| Compound | Symmetry | Case | Functional | Result | measured |
|---|---|---|---|---|---|
| ZnIr$_{2}$S$_{4}$ | #227 | p-type transport | HSE06+SOC | Seebeck coefficient S at T = 900 K and doping concentration 1e+18 cm⁻³ 827 uV/K; Seebeck coefficient S at T = 900 K and doping concentration 1e+19 cm⁻³ 628 uV/K; Seebeck coefficient S at T = 900 K and doping concentration 1e+20 cm⁻³ 430 uV/K; Seebeck coefficient S at T = 900 K and doping concentration 1e+21 cm⁻³ 229 uV/K | - |
| YW$_{2}$MoO$_{8}$ | #13 | - | r2SCAN+U | V$_{zz}$(Y) -9.56 ×10²¹ V/m²; EFG asymmetry parameter η at the Y site 0.62; V$_{zz}$(W) -10.7 ×10²¹ V/m²; EFG asymmetry parameter η at the W site 0.85; V$_{zz}$(Mo) -9.22 ×10²¹ V/m²; EFG asymmetry parameter η at the Mo site 0.31 | - |
| LiTlNpBr$_{5}$ | #15 | - | r2SCAN+U | volume 36 Å3/atom | - |
| Ga$_{2}$TeS$_{2}$ | #109 | fluorine replacing sulfur (F$_{S}$), optimal growth conditions for forming the defect | r2SCAN+rVV10 with HSE06 band edges | ΔE$_{f}$(q = +1) with the Fermi energy at the VBM 0.08 eV; ΔE$_{f}$(q = 0) with the Fermi energy at the VBM 1.95 eV; ΔE$_{f}$(q = -1) with the Fermi energy at the VBM 3.11 eV; ΔE$_{f}$(q = -2) with the Fermi energy at the VBM 6.21 eV; ΔE$_{f}$(q = -3) with the Fermi energy at the VBM 9.25 eV | - |
| BaSr$_{2}$Tc$_{3}$O$_{9}$ | #74 | - | hybrid DFT (HSE06) | largest atom-resolved magnetic moment 1.59 μB; magnetization 0.00 T; energy of the lowest non-ferromagnetic order relative to the ferromagnetic state -339 meV per magnetic atom | - |
| SrI$_{2}$·6H$_{2}$O | #150 | - | r2SCAN+rVV10 | energy above the convex hull 0.0 meV atom⁻¹; energy of cohesion 3.60 eV atom⁻¹; theoretical density 2.83 g/cm³; E$_{form}$ (SOC) -1.222 eV atom⁻¹ | density = 2.67 g/cm³ (hexagonal, single crystal), formation enthalpy = -2389 kJ/mol for SrI2(H2O)6 (298 K) |
| Sc2Ir6B | Fm-3m | - | r2SCAN+SOC | ΔH$_{f}$ -0.8 eV atom⁻¹ | - |
| sudburyite (PdSb) | - | - | DFT (r2SCAN) | mean Pd Bader volume 18.5 Å³; mean Sb Bader volume 22.8 Å³ | - |
| CuCo$_{3}$Ni$_{2}$ | #38 | - | PBEsol+DMFT | maximum dynamically screened moment of a d shell in the paramagnetic state 1.024 μB; largest equal-time local magnetic moment of any d shell 1.648 μB; effective mass enhancement 2.450 | - |
| KSmTe$_{2}$ | #166 | - | hybrid DFT (HSE06) | σ$_{a}$/τ (undoped, 900 K) 0.00014 ×10¹⁸ per Ω m s; intrinsic c-axis conductivity per unit relaxation time (σ$_{c}$/τ) at T = 900 K 4.2e-05 ×10¹⁸ per Ω m s | - |
| LiCrGe$_{2}$O$_{6}$ | #14 | - | MS2 | net spin moment 0.3 μB per atom | - |
| Cs7Fe4S8 | Cc | - | r2SCAN+rVV10 | elastic stiffness C11 34.0 GPa; elastic stiffness C12 12.2 GPa; elastic stiffness C13 18.4 GPa; elastic stiffness C22 47.4 GPa; elastic stiffness C23 11.0 GPa; elastic stiffness C33 35.1 GPa | - |
| SrIn$_{2}$Se$_{4}$ | #70 | - | r2SCAN+rVV10 | hole effective mass along a 0.71 m0; m$_{h}$* (∥ b) 1.1 m0; m*$_{h}$,∥c 1.9 m0 | - |
| NaTl(BF$_{4}$)$_{2}$ | #147 | - | DFT (r2SCAN) | ΔH$_{f}$ -3.0 eV atom⁻¹ | - |
| PtSi3As2 | P1 | - | DFT (r2SCAN) | mass-specific isochoric heat capacity at 298 K 0.301 J/(g K) | - |
| BaPdIrO$_{6}$ | #149 | - | DFT (r2SCAN) | ΔH$_{f}$ -1.2 eV atom⁻¹ | - |